Calculated properties

Task: estimate the r2SCAN+U result for MgSnVF6 (space group P-31c).
Answer: T_Curie 0.48 K, mean-field ordering temperature 0.59 K, θCW 0.59 K, bandwidth of spin-wave excitations 0.19 meV, Dsw 1.0 meV Å² and exchange constant A 0.01 pJ/m

Q: What does DFT-r2SCAN give for FeMn3V4 (space group Pmmm) (remark: may be wrong, to judge by measurements)?
A: The T_Curie is 2640 K, the mean-field ordering temperature is 3560 K, the θCW is -6420 K and the bandwidth of spin-wave excitations is 920 meV.

Task: estimate the DFT-r2SCAN result for BaCrCuS3 (space group Cmcm).
Answer: T_Curie 96 K, mean-field ordering temperature 162 K, θCW 162 K, bandwidth of spin-wave excitations 55 meV, Dsw 72 meV Å² and exchange constant A 0.71 pJ/m

Q: What does r2SCAN+U+rVV10 give for Br3CrFr (space group C2/m)?
A: The T_Curie is 24 K, the mean-field ordering temperature is 113 K, the θCW is -113 K and the bandwidth of spin-wave excitations is 15 meV.

Q: What does DFT-r2SCAN give for AgNi2S4 (space group Fd-3m)?
A: The T_Curie is 222 K, the mean-field ordering temperature is 251 K, the θCW is 251 K and the bandwidth of spin-wave excitations is 351 meV.

Q: What does r2SCAN+U give for MnSn2F11 (space group C2)?
A: The T_Curie is 11 K, the mean-field ordering temperature is 19 K, the θCW is 19 K, the bandwidth of spin-wave excitations is 5.0 meV, the Dsw is 8.1 meV Å² and the exchange constant A is 0.07 pJ/m.

Q: What does DFT-r2SCAN give for AuNi4Y (space group F-43m)?
A: The T_Curie is 139 K, the mean-field ordering temperature is 228 K, the θCW is 228 K and the bandwidth of spin-wave excitations is 529 meV.

Q: What does r2SCAN+U give for MnMoO6Sn (space group P42nm)?
A: The T_Curie is 198 K, the mean-field ordering temperature is 342 K, the θCW is 182 K, the bandwidth of spin-wave excitations is 226 meV, the Dsw is 121 meV Å² and the exchange constant A is 2.4 pJ/m.

Q: What does DFT-r2SCAN give for Co4NbTa (space group F-43m)?
A: The T_Curie is 710 K, the mean-field ordering temperature is 925 K, the θCW is 925 K and the bandwidth of spin-wave excitations is 431 meV.

Q: What does DFT-r2SCAN give for F6HgRu (space group P-1)?
A: The T_Curie is 7.0 K, the mean-field ordering temperature is 10 K, the θCW is 10 K, the bandwidth of spin-wave excitations is 4.9 meV, the Dsw is 11 meV Å² and the exchange constant A is 0.08 pJ/m.

Task: estimate the DFT-r2SCAN result for Fe5Ti4Zn (space group P4/mmm).
Answer: T_Curie 1230 K, mean-field ordering temperature 1520 K and θCW 1450 K

Q: What does DFT-r2SCAN give for BiCoO6Os (space group P312)?
A: The T_Curie is 131 K, the mean-field ordering temperature is 155 K, the θCW is 155 K and the bandwidth of spin-wave excitations is 82 meV.

Task: estimate the r2SCAN+U result for AsMnO4 (space group P21/c).
Answer: T_Curie 21 K, mean-field ordering temperature 30 K, θCW 30 K, bandwidth of spin-wave excitations 8.3 meV, Dsw 13 meV Å² and exchange constant A 0.29 pJ/m

Task: estimate the DFT-r2SCAN result for IrO6Ra2Y (space group Fm-3m).
Answer: T_Curie 270 K, mean-field ordering temperature 344 K, θCW 344 K and bandwidth of spin-wave excitations 123 meV

Task: estimate the DFT-r2SCAN result for GaMo3S8V (space group R3m).
Answer: T_Curie 132 K, mean-field ordering temperature 168 K, θCW 168 K, bandwidth of spin-wave excitations 59 meV, Dsw 334 meV Å² and exchange constant A 1.1 pJ/m

Q: What does r2SCAN+U give for CrNbO4 (space group Pbcn)?
A: The T_Curie is 23 K, the mean-field ordering temperature is 33 K, the θCW is 33 K, the bandwidth of spin-wave excitations is 12 meV, the Dsw is 14 meV Å² and the exchange constant A is 0.26 pJ/m.